DFT results

We ran r2SCAN+rVV10 on KSn2Br5 (space group I4/mcm) and found that its G is 10.3 GPa, its tensile modulus is 25.5 GPa, its ν is 0.25, its calculated density is 4.56 g/cm3, its bulk modulus is 16.5 GPa and its A_U is 0.26.
When Ni4IrPd3(100) surface (space group P4/mmm) is calculated with r2SCAN, the E_surf is 1.91 J m⁻².
We ran r2SCAN on Sr2NiPt3Sn4 (space group P-4m2) and found that its computed E_gap with SO coupling is 0.00 eV.
When Sr2GaPO6 (space group Fm-3m) is calculated with r2SCAN+rVV10 (remark: doubtful: it includes the strain energy of another functional's geometry), the heat of formation is -2.69 eV/atom.
When a SiC (110) (F-43m)/orthorhombic TlF (100) junction is calculated with r2SCAN+rVV10, the work of separation is 0.78 J m⁻², the shortest distance across the interface is 1.66 Å and the interface dipole is 1.52 eV.
We ran r2SCAN on InTaSe2(10-11) surface (space group P-6m2) (top layer Ta, then Se) and found that its WF is 3.61 eV.
We ran HSE06 on Ag2SiF8 (space group C2/m) and found that its computed E_gap is 2.55 eV.
We ran r2SCAN on RbCr3S3 (space group P6_3/m) (absolute temperature 300 K) and found that its grain-interior phonon thermal conductivity parallel to a at 100 nm grain size is 0.49 W m⁻¹ K⁻¹, its phonon thermal conductivity in the b direction inside one 100 nm grain is 0.49 W m⁻¹ K⁻¹ and its κ_L along c in a single 100 nm grain is 6.9 W m⁻¹ K⁻¹.
We ran r2SCAN on Na6Mg2(CO3)4(SO4) (space group Fd-3) and found that its averaged Na self-IFC is 53 N/m, its averaged Mg self-IFC is 165 N/m, its averaged C self-IFC is 918 N/m, its averaged S self-IFC is 1242 N/m and its averaged O self-IFC is 388 N/m.
When Zr6Rh7Al16 (space group Fm-3m) is calculated with r2SCAN, the heat of formation is -0.90 eV/atom.
When PtPb2 (space group Fm-3m) is calculated with LDA, the average volume per atom is 24.8 Å³ per atom.
When YCl2 (space group R3m) is calculated with HSE06, the computed minimum direct band gap is 1.78 eV.
When TiVWAl (space group F-43m) is calculated with r2SCAN, the Ti 3d partial density of states at the Fermi level per eV per Ti atom is 0.55, the V 3d partial density of states at the Fermi level per eV per V atom is 0.28, the W 5d partial density of states at the Fermi level per eV per W atom is 0.16 and the Al 3p partial density of states at the Fermi level per eV per Al atom is 0.046.
We ran HSE06+BSE on InAlCl6 (space group C2) and found that its ground-state direct-exciton binding energy is 1.310 eV, its lowest optically allowed excitonic transition energy is 4.274 eV and its refractive index at λ = 589 nm from the Bethe–Salpeter equation is 1.943.
We ran r2SCAN on YCuSi (space group P-6m2) and found that its Y 4d partial density of states at the Fermi level per eV per Y atom is 0.80, its Cu 3d partial density of states at the Fermi level per eV per Cu atom is 0.12 and its Si 3p partial density of states at the Fermi level per eV per Si atom is 0.37.
When Nb4Ti3Mo2 (space group P-3m1) is calculated with LDA, the DOS near E_F (about ±0.2 eV) is 1.476 states/eV per atom.